Calculated properties

Calculations on NbPdBi (I4/mmm) with DFT (r2SCAN) yield a conventional cell volume (Z = 4) of 244.2 Å³ and a volume per atom of 20.35 Å³.
Calculations on Ti6Ga2As (P-62m, #189) with DFT (r2SCAN) yield a unit cell volume of 146.9 Å³ and a number of formula units Z of 1.
With DFT (PBEsol), we obtain for TaFe2Pt (P4/mmm, #123) a cell volume V (Z = 1) of 52.99 Å³.
With DFT (PBEsol), we obtain for Mg2BiSb3O12 (Cmm2, #35) a cell volume (Z = 2) of 420.7 Å³.